DFT-r2SCAN run on Ta4ReC5 in No. 160 finished: unit-cell volume (hexagonal axes, 30 atoms) = 328.2 Å³
r²SCAN+rVV10 run on PdGe in No. 129 finished: unit cell volume (Z = 2) = 62.07 Å³
TM run on BaSnO3 in No. 148 finished: unit-cell volume (hexagonal axes) = 484.8 Å³, number of formula units Z = 6
r²SCAN+rVV10 run on AgCd2InSe4 in No. 121 finished: volume of the unit cell = 448.0 Å³, number of formula units Z = 2, volume per atom = 28.00 Å³
DFT-PBEsol run on ZnCN2 in No. 166 finished: volume of the unit cell (hexagonal axes, 12 atoms) = 126.1 Å³, volume per atom = 10.51 Å³
DFT-PBEsol run on cubic SrVO3 in Pm-3m finished: volume of the conventional unit cell (Z = 1) = 55.30 Å³, volume per atom = 11.06 Å³
DFT-r2SCAN run on xenotime-type ScPO4 finished: cell volume V (Z = 4) = 251.8 Å³, volume per atom = 10.49 Å³
DFT-PBE run on NaC in No. 142 finished: cell volume V = 580.5 Å³, number of atoms in the cell = 32
DFT-PBE run on AuOH in No. 70 finished: unit cell volume (Z = 16) = 556.4 Å³
BLYP run on Ca2MgO3 in Immm finished: volume of the unit cell (Z = 2) = 155.9 Å³
DFT-r2SCAN run on WMo3N6 in R3 finished: unit cell volume (hexagonal axes) = 325.8 Å³, number of atoms in the cell = 30
DFT-r2SCAN run on TaMoN2 in No. 59 finished: cell volume = 82.72 Å³, number of atoms in the cell = 8
SevenNet-l3i5 (machine-learned potential) run on normal spinel MgAl2O4 finished: cell volume V = 545.6 Å³, number of formula units Z = 8
DFT-HSE06 run on Ta2Al3Pb in No. 69 finished: cell volume V (24 atoms) = 531.0 Å³
r²SCAN+rVV10 run on ScP in F-43m finished: unit-cell volume = 206.1 Å³, number of formula units Z = 4
DFT-HSE06 run on NaInZrF6 in No. 149 finished: unit cell volume = 175.0 Å³, number of formula units Z = 1, volume per atom = 19.45 Å³
DFT-HSE06 run on HfTiVSi6 in No. 8 finished: unit cell volume (18 atoms) = 254.5 Å³, volume per atom = 14.14 Å³
DFT-PBEsol run on Zn6IrPt in No. 123 finished: unit cell volume = 109.0 Å³, number of atoms in the cell = 8, volume per atom = 13.62 Å³
vdW-DF3-opt2 run on Ti2CSi in Pmc21 finished: unit cell volume (8 atoms) = 94.34 Å³, volume per atom = 11.79 Å³
DFT-r2SCAN run on HfTi2CrC4 in No. 12 finished: volume of the conventional unit cell (Z = 2) = 167.1 Å³
DFT-HSE06 run on LaScCu2O2Te2 in No. 99 finished: cell volume V = 150.2 Å³, number of formula units Z = 1
DFT (LDA) run on Sc2YAlO6 in No. 146 finished: unit-cell volume (hexagonal axes) = 324.8 Å³, number of formula units Z = 3, volume per atom = 10.83 Å³
r²SCAN+rVV10 run on defect chalcopyrite CdGa2Se4 in No. 82 finished: volume of the conventional unit cell (14 atoms) = 357.1 Å³, volume per atom = 25.51 Å³
PBE+D3(BJ) run on Hg2AsBr in No. 166 finished: cell volume V (hexagonal axes) = 304.6 Å³, number of atoms in the cell = 12